[r2SCAN] Hf3Si4Y2 (#14): mean Bader basin volume V_Bader of Y = 15.7 Å³, mean Bader basin volume V_Bader of Hf = 15.9 Å³, mean Bader basin volume V_Bader of Si = 24.3 Å³
[r2SCAN] Sc3TiAl8 (R3m): mean Bader basin volume V_Bader of Sc = 12.6 Å³, mean Bader basin volume V_Bader of Ti = 14.9 Å³, mean Bader basin volume V_Bader of Al = 19.6 Å³
[r2SCAN+rVV10] Fe2Rb3S4 (#62): mean Bader basin volume V_Bader of Rb = 27.3 Å³, mean Bader basin volume V_Bader of Fe = 12.4 Å³, mean Bader basin volume V_Bader of S = 33.5 Å³
[r2SCAN+U] Cr4F11O (#1): mean Bader basin volume V_Bader of Cr = 7.4 Å³, mean Bader basin volume V_Bader of O = 13.2 Å³, mean Bader basin volume V_Bader of F = 12.8 Å³
[r2SCAN] NiRh3Sc2 (#166): mean Bader basin volume V_Bader of Sc = 10.9 Å³, mean Bader basin volume V_Bader of Ni = 13.5 Å³, mean Bader basin volume V_Bader of Rh = 19.1 Å³
[r2SCAN+rVV10] GdIS (#59): mean Bader basin volume V_Bader of Gd = 17.3 Å³, mean Bader basin volume V_Bader of S = 32.8 Å³, mean Bader basin volume V_Bader of I = 53.8 Å³
[r2SCAN] BaZn2(AsO4)2 (P21/c): mean Bader basin volume V_Bader of Ba = 25.8 Å³, mean Bader basin volume V_Bader of Zn = 11.2 Å³, mean Bader basin volume V_Bader of As = 8.0 Å³, mean Bader basin volume V_Bader of O = 17.4 Å³
[r2SCAN+rVV10] C7H5CaNO5 (#14): mean Bader basin volume V_Bader of Ca = 11.9 Å³, mean Bader basin volume V_Bader of C = 8.8 Å³, mean Bader basin volume V_Bader of O = 17.7 Å³, mean Bader basin volume V_Bader of N = 15.0 Å³, mean Bader basin volume V_Bader of H = 4.8 Å³
[r2SCAN] O6RhSr3 (#12): mean Bader basin volume V_Bader of Sr = 16.8 Å³, mean Bader basin volume V_Bader of Rh = 9.5 Å³, mean Bader basin volume V_Bader of O = 14.4 Å³
[r2SCAN] Ir2O7Sr2 (#74): mean Bader basin volume V_Bader of Sr = 15.9 Å³, mean Bader basin volume V_Bader of Ir = 11.6 Å³, mean Bader basin volume V_Bader of O = 12.5 Å³
[r2SCAN] EuH2O4Si (#122): mean Bader basin volume V_Bader of Eu = 18.3 Å³, mean Bader basin volume V_Bader of H = 1.1 Å³, mean Bader basin volume V_Bader of Si = 2.8 Å³, mean Bader basin volume V_Bader of O = 15.3 Å³
[r2SCAN] CoInRhZr (#216): mean Bader basin volume V_Bader of Zr = 13.3 Å³, mean Bader basin volume V_Bader of Co = 15.0 Å³, mean Bader basin volume V_Bader of Rh = 20.3 Å³, mean Bader basin volume V_Bader of In = 16.9 Å³
[r2SCAN] In3PtY4 (#123): mean Bader basin volume V_Bader of Y = 17.4 Å³, mean Bader basin volume V_Bader of Pt = 29.7 Å³, mean Bader basin volume V_Bader of In = 34.1 Å³
[r2SCAN] Ba2MnS6Ta (#225): mean Bader basin volume V_Bader of Ba = 26.0 Å³, mean Bader basin volume V_Bader of Mn = 9.8 Å³, mean Bader basin volume V_Bader of Ta = 11.7 Å³, mean Bader basin volume V_Bader of S = 25.9 Å³
[r2SCAN+rVV10] Cs4GeS4 (#137): mean Bader basin volume V_Bader of Cs = 39.9 Å³, mean Bader basin volume V_Bader of Ge = 12.1 Å³, mean Bader basin volume V_Bader of S = 37.4 Å³
[r2SCAN+rVV10] BaCuMgTe3 (#63): mean Bader basin volume V_Bader of Ba = 27.4 Å³, mean Bader basin volume V_Bader of Cu = 15.3 Å³, mean Bader basin volume V_Bader of Mg = 6.8 Å³, mean Bader basin volume V_Bader of Te = 41.3 Å³
[r2SCAN] SrAuAl4Ge2 (R-3m): mean Bader basin volume V_Bader of Sr = 19.8 Å³, mean Bader basin volume V_Bader of Au = 38.8 Å³, mean Bader basin volume V_Bader of Al = 8.7 Å³, mean Bader basin volume V_Bader of Ge = 38.1 Å³
[r2SCAN] AsCr4GeN2 (#187): mean Bader basin volume V_Bader of Cr = 9.2 Å³, mean Bader basin volume V_Bader of Ge = 19.7 Å³, mean Bader basin volume V_Bader of As = 18.4 Å³, mean Bader basin volume V_Bader of N = 10.3 Å³
[r2SCAN+rVV10] La4SbAs3 (Pmmm): mean Bader basin volume V_Bader of La = 23.4 Å³, mean Bader basin volume V_Bader of Sb = 41.9 Å³, mean Bader basin volume V_Bader of As = 36.9 Å³
[r2SCAN] LaSc2 (#164): mean Bader basin volume V_Bader of La = 35.3 Å³, mean Bader basin volume V_Bader of Sc = 23.1 Å³
[r2SCAN] BaGaIn11 (#12): mean Bader basin volume V_Bader of Ba = 30.5 Å³, mean Bader basin volume V_Bader of In = 27.8 Å³, mean Bader basin volume V_Bader of Ga = 21.7 Å³
[r2SCAN] CCaIrRh2 (#123): mean Bader basin volume V_Bader of Ca = 11.1 Å³, mean Bader basin volume V_Bader of Rh = 16.8 Å³, mean Bader basin volume V_Bader of Ir = 18.9 Å³, mean Bader basin volume V_Bader of C = 7.5 Å³
[r2SCAN] CuIn3 (#11): mean Bader basin volume V_Bader of Cu = 16.6 Å³, mean Bader basin volume V_Bader of In = 23.2 Å³
[r2SCAN] Au6BiSn2 (#15): mean Bader basin volume V_Bader of Au = 22.2 Å³, mean Bader basin volume V_Bader of Sn = 19.9 Å³, mean Bader basin volume V_Bader of Bi = 25.4 Å³